tetragonal Al4Ti2Zr (I4/mmm, No. 139) by DFT (r2SCAN) → electric field gradient Vzz at Zr 3.90 ×10²¹ V/m², zirconium electric field gradient (EFG) asymmetry parameter 0.38, magnitude of CQ(Zr) 16.6 MHz, highest zero-field quadrupole resonance frequency of the Zr nuclei 4.85 MHz, electric field gradient Vzz at Ti -3.08 ×10²¹ V/m², titanium electric field gradient (EFG) asymmetry parameter 0.12
monoclinic GaMnP2O8 (C2, No. 5), cell parameters taken from AlGaP2O8 by hybrid DFT (HSE06) → theoretical Eg 2.47 eV
rhombohedral BiSrBaAt (R3m, No. 160), neutral strontium-site vacancy, 28-atom supercell, referenced to the pure elements by hybrid DFT (HSE06) → E_form 3.76 eV
Sr4BiO7 (P21) by DFT (r2SCAN) → theoretical Eg 1.14 eV
HfNi4Al3 (R-3m) by DFT (r2SCAN) → elastic stiffness C11 274 GPa, elastic stiffness C12 119 GPa, elastic stiffness C13 129 GPa, elastic stiffness C33 242 GPa, elastic stiffness C44 60.4 GPa, elastic stiffness C14 -36.0 GPa
orthorhombic V2BC (Amm2, No. 38), cell parameters taken from Ti2BC by DFT-LDA → theoretical Eg 0.00 eV
monoclinic PtRhRu4 (C2/m, No. 12) by DFT (r2SCAN) → electric field gradient Vzz at Rh -1.10 ×10²¹ V/m², rhodium electric field gradient (EFG) asymmetry parameter 0.87
orthorhombic ZnBa2Ge3 (Fmmm, No. 69) by DFT (r2SCAN) → unscreened intraband plasma energy 2.97 eV, minimum principal-axis bare plasma energy ħω_p,min 1.33 eV, lowest plasmon energy 11.12 eV, opaque-surface solar absorptance α_sol 57 %, visible transmittance T_vis at a film thickness of 10 nm 30 %, bandwidth of hyperbolic dispersion 0.00 eV
rhombohedral BiMgNa (R-3m, No. 166) by r²SCANh → theoretical Eg 1.11 eV
tetragonal GaZn2Cu (P4/mmm, No. 123) by DFT (r2SCAN) (remark: doubtful) → ⟨vF⟩ 9.686 10⁵ m/s
monoclinic Cs5H2F3 (C2/m, No. 12) by r²SCAN+rVV10 → electron effective mass 0.85 m_0
cubic WNb3O8 (Pm-3m, No. 221), +0.8% [111] uniaxial strain by hybrid DFT (HSE06) → DOS within ~0.4 eV of EF 0.720 states/eV per atom, ΔE vs. the undeformed cell -0.084 meV/atom, uniaxial tensile stress (negative in compression) 0.324 GPa